First-principles data

When a BaPdO3(41-50) slab in P63/mmc is calculated with r2SCAN+rVV10 (remark: perhaps lowered by a distortion), the surface energy σ is 1.19 J/m2. We ran HISS on a SrYZn2Ga2(11-20) slab in P-3m1 (6.7 Å film) (remark: doubtful: it includes the strain energy of another functional's geometry) and found that its surface energy σ is 1.26 J/m2. We ran HSE06 on a stannite Cu2HgGeS4(100) slab in I-42m (10.9 Å film) (remark: doubtful: it includes the strain energy of another functional's geometry) and found that its surface energy σ is 0.87 J/m2. When a Sc7AsS5(010) slab in Cmcm (terminated by As over 2 S and 2 Sc) is calculated with r²SCAN, the surface energy σ is 1.32 J/m2.